Computed values

- UO2(IO3)2 (P21/c): r2SCAN U 6d electron count per atom (filled states) 1.6, centroid of the occupied U 6d PDOS (E_VBM = 0) -3.04 eV, U 5f electron count per atom (filled states) 2.6, centroid of the occupied U 5f PDOS (E_VBM = 0) -1.59 eV, I 5p electron count per atom (filled states) 2.2, centroid of the occupied I 5p PDOS (E_VBM = 0) -4.88 eV
- C18H12Lu2O14 (P-1, No. 2): r²SCAN+rVV10 Lu 5d electron count per atom (filled states) 1.2, centroid of the occupied Lu 5d PDOS (E_VBM = 0) -4.19 eV, Lu 4f electron count per atom (filled states) 14, centroid of the occupied Lu 4f PDOS (E_VBM = 0) -1.99 eV, H 1s electron count per atom (filled states) 0.6, centroid of the occupied H 1s PDOS (E_VBM = 0) -5.63 eV
- Ti2ZnSb3 (P-4m2): r2SCAN Ti 3d electron count per atom (filled states) 3.0, EF-referenced center of mass of the occupied Ti 3d partial DOS -1.49 eV, Zn 3d electron count per atom (filled states) 10, EF-referenced center of mass of the occupied Zn 3d partial DOS -7.57 eV, Sb 5s electron count per atom (filled states) 1.7, EF-referenced center of mass of the occupied Sb 5s partial DOS -9.44 eV
- Au4 Rb10 S1 (R-3m, No. 166): r2SCAN Rb 4p electron count per atom (filled states) 6.0, EF-referenced center of mass of the occupied Rb 4p partial DOS -13.26 eV, Au 5d electron count per atom (filled states) 9.9, EF-referenced center of mass of the occupied Au 5d partial DOS -4.18 eV, S 3p electron count per atom (filled states) 5.4, EF-referenced center of mass of the occupied S 3p partial DOS -2.66 eV